Calculated properties

At the r2SCAN with HSE06 band edges level, a Ge-on-Zn antisite defect in ordered ZnGeAs<sub>0.5</sub>P<sub>1.5</sub> (C2) (in the growth environment that most promotes this defect) shows a formation energy with Fermi level in mid gap of 1.56 eV. According to r2SCAN with HSE06 band edges, interstitial O in RbNdMo2O8 (Pbcn) (in the growth that favours it most) has a formation energy with Fermi level in mid gap of 2.26 eV. At the r2SCAN+rVV10 with HSE06 band edges level, a Ga-on-Ge substitution in GeSb<sub>2</sub>Te<sub>4</sub> (R3m) (in the growth environment that most promotes this defect) (remark: further charges may be stable) shows a formation energy with Fermi level in mid gap of 0.33 eV. At the r2SCAN with HSE06 band edges level, a native Hf interstitial in ordered Hf<sub>0.875</sub>Zr<sub>0.125</sub>O<sub>2</sub> (P-1) (in the growth environment that most promotes this defect) (remark: further charges may be stable) shows a formation energy with Fermi level in mid gap of 0.98 eV. According to r2SCAN with HSE06 band edges, a Cd-on-Ag antisite defect in wurtz-stannite Ag<sub>2</sub>CdGeS<sub>4</sub> (in the growth environment that most promotes this defect) (remark: further charges may be stable) has a formation energy with Fermi level in mid gap of 0.12 eV. At the r2SCAN with HSE06 band edges level, a vacancy on the Si sublattice in chalcopyrite ZnSiAs<sub>2</sub> (in the growth environment that most promotes this defect) (remark: further charges may be stable) shows a formation energy with Fermi level in mid gap of 2.17 eV. According to r2SCAN with HSE06 band edges, a Ga-on-La antisite defect in lanthanum gallium oxide La<sub>3</sub>GaO<sub>6</sub> (Cmc2<sub>1</sub>) (8b lattice site, (x, y, z) = (0.19, 0.39, 0.04), growth limit where this defect forms most easily) (remark: further charges may be stable) has a formation energy with Fermi level in mid gap of 2.02 eV. At the r2SCAN with HSE06 band edges level, a Mg-on-Sc substitution in Sc<sub>2</sub>SeS<sub>2</sub> (Immm) (in the growth environment that most promotes this defect) (remark: further charges may be stable) shows a formation energy with Fermi level in mid gap of 0.51 eV. At the r2SCAN with HSE06 band edges level, V on Sn's site in Er3CuSnS7 (P63) (in the growth that favours it most) shows a formation energy with Fermi level in mid gap of 1.20 eV. According to r2SCAN with HSE06 band edges, a N-on-O substitution in ordered Sn<sub>0.75</sub>Ge<sub>0.25</sub>O<sub>2</sub> (Immm) (Wyckoff position 4h (0, 0.2, 0.5), at the chemical potential limit most favourable to the defect) has a formation energy with Fermi level in mid gap of 2.63 eV. According to r2SCAN with HSE06 band edges, a Sm-on-Ga substitution in hexagonal Ga<sub>2</sub>S<sub>3</sub> (Wyck. 6a, frac. coords. 0.01 0.33 0, most defect-favoring growth limit) has a formation energy with Fermi level in mid gap of 1.50 eV. According to r2SCAN with HSE06 band edges, Yb on Cd's site in AgCd2GaS4 (I-42m) (in the growth that favours it most) has a formation energy with Fermi level in mid gap of 0.87 eV. According to r2SCAN+rVV10 with HSE06 band edges, a vacancy on the Sb sublattice in hexagonal Rb<sub>3</sub>Sb (P6<sub>3</sub>/mmc) (in the growth environment that most promotes this defect) (remark: further charges may be stable) has a formation energy with Fermi level in mid gap of 0.12 eV. At the r2SCAN with HSE06 band edges level, a Pr-on-Sc substitution in thortveitite (Sc<sub>2</sub>Si<sub>2</sub>O<sub>7</sub>) (C2/m) (in the growth environment that most promotes this defect) shows a formation energy with Fermi level in mid gap of 0.69 eV. According to r2SCAN+rVV10 with HSE06 band edges, a vacancy on the Se sublattice in bismuth indium selenide BiInSe<sub>3</sub> (R3m) (Wyck. 3a, frac. coords. 0 0 0.82, most defect-favoring growth limit) (remark: further charges may be stable) has a formation energy with Fermi level in mid gap of 1.08 eV. At the r2SCAN with HSE06 band edges level, a Cl-on-Br substitution in Cu<sub>3</sub>P<sub>4</sub>S<sub>3</sub>Br<sub>3</sub> (Pnma) (8d (0.2, 0.05, 0.84), μ<sub>i</sub> fixed by the compound's decomposition products) shows a formation energy with Fermi level in mid gap of 0.26 eV.